Simulation summary

r²SCAN gives La3AgAl3Ge2 [P-62m] an energy above hull of 63 meV/atom, a cohesive energy of 4.33 eV/atom, a states at Fermi level of 0.46 per eV per atom, an unenhanced Sommerfeld coefficient of 9.72 mJ/(mol K²) and a density of 5.93 g/cm³.

r²SCAN gives CsNa2(CO3)2 [C2/m] an energy above hull of 55 meV/atom, a cohesive energy of 4.88 eV/atom, a states at Fermi level of 0.42 per eV per atom, an unenhanced Sommerfeld coefficient of 11.0 mJ/(mol K²) and a density of 2.97 g/cm³.

r²SCAN gives tetragonal Zn$_3$Ti$_2$Sc [P4/mmm] an energy above hull of 30 meV/atom, a cohesive energy of 3.25 eV/atom, a states at Fermi level of 0.42 per eV per atom, an unenhanced Sommerfeld coefficient of 5.94 mJ/(mol K²) and a density of 5.70 g/cm³.

r²SCAN predicts that CrMnFeAs [F-43m] has an energy above hull of 235 meV/atom, a cohesive energy of 3.57 eV/atom, a states at Fermi level of 0.28 per eV per atom, an unenhanced Sommerfeld coefficient of 2.68 mJ/(mol K²) and a density of 7.76 g/cm³.

r²SCAN predicts that orthorhombic Sn$_4$IrRhBa$_2$ [Amm2] has an energy above hull of 2 meV/atom, a cohesive energy of 4.36 eV/atom, a states at Fermi level of 0.43 per eV per atom, an unenhanced Sommerfeld coefficient of 8.16 mJ/(mol K²), a density of 8.08 g/cm³ and a formation energy with spin-orbit coupling of -0.647 eV/atom.

r²SCAN predicts that ZrCoRhZn [F-43m] has an energy above hull of 60 meV/atom, a cohesive energy of 4.83 eV/atom, a states at Fermi level of 0.30 per eV per atom, an unenhanced Sommerfeld coefficient of 2.88 mJ/(mol K²) and a density of 9.00 g/cm³.

r²SCAN gives HfTi4Ir [C2/m] an energy above hull of 19 meV/atom, a cohesive energy of 5.78 eV/atom, a states at Fermi level of 0.81 per eV per atom, an unenhanced Sommerfeld coefficient of 11.46 mJ/(mol K²), a density of 9.09 g/cm³ and a formation energy with spin-orbit coupling of -0.413 eV/atom.

r²SCAN predicts that cubic Sc$_3$SeS$_3$ [I4$_1$32] has an energy above hull of 48 meV/atom, a cohesive energy of 5.46 eV/atom, a states at Fermi level of 0.38 per eV per atom, an unenhanced Sommerfeld coefficient of 6.30 mJ/(mol K²) and a density of 3.48 g/cm³.

r²SCAN gives rhombohedral Al$_2$Fe$_7$La$_3$ [R$\bar{3}$m] an energy above hull of 175 meV/atom, a cohesive energy of 4.29 eV/atom, a states at Fermi level of 0.72 per eV per atom, an unenhanced Sommerfeld coefficient of 20.3 mJ/(mol K²) and a density of 6.79 g/cm³.

r2SCAN+rVV10 predicts that orthorhombic In$_2$BiTe$_3$ [Immm] has an energy above hull of 59 meV/atom, a cohesive energy of 2.87 eV/atom, a states at Fermi level of 0.46 per eV per atom, an unenhanced Sommerfeld coefficient of 6.54 mJ/(mol K²), a density of 7.23 g/cm³ and a formation energy with spin-orbit coupling of -0.299 eV/atom.

r²SCAN predicts that orthorhombic Sn$_5$In$_6$Ca [Immm] has an energy above hull of 109 meV/atom, a cohesive energy of 2.77 eV/atom, a states at Fermi level of 0.46 per eV per atom, an unenhanced Sommerfeld coefficient of 13.1 mJ/(mol K²), a density of 6.82 g/cm³ and a formation energy with spin-orbit coupling of -0.039 eV/atom.

r²SCAN predicts that Ni2PtSe4 [Fd-3m] has an energy above hull of 73 meV/atom, a cohesive energy of 3.91 eV/atom, a states at Fermi level of 0.48 per eV per atom, an unenhanced Sommerfeld coefficient of 7.91 mJ/(mol K²), a density of 8.01 g/cm³ and a formation energy with spin-orbit coupling of -0.313 eV/atom.

r²SCAN gives Ba2Zn4In3Ga [P-4m2] an energy above hull of 72 meV/atom, a cohesive energy of 2.37 eV/atom, a states at Fermi level of 0.41 per eV per atom, an unenhanced Sommerfeld coefficient of 9.8 mJ/(mol K²) and a density of 6.38 g/cm³.

r2SCAN+rVV10 predicts that orthorhombic MnLaSb$_3$ [Pbcm] has an energy above hull of 11 meV/atom, a cohesive energy of 3.93 eV/atom, a states at Fermi level of 0.33 per eV per atom, an unenhanced Sommerfeld coefficient of 3.95 mJ/(mol K²), a density of 7.14 g/cm³ and a formation energy with spin-orbit coupling of -0.713 eV/atom.

r²SCAN predicts that hexagonal CuCo$_3$LaC [P6/mmm] has an energy above hull of 125 meV/atom, a cohesive energy of 4.96 eV/atom, a states at Fermi level of 0.31 per eV per atom, an unenhanced Sommerfeld coefficient of 4.44 mJ/(mol K²) and a density of 8.57 g/cm³.

r²SCAN predicts that orthorhombic AlPd$_3$La$_3$ [Cmcm] has an energy above hull of 32 meV/atom, a cohesive energy of 4.76 eV/atom, a states at Fermi level of 0.81 per eV per atom, an unenhanced Sommerfeld coefficient of 13.30 mJ/(mol K²) and a density of 7.51 g/cm³.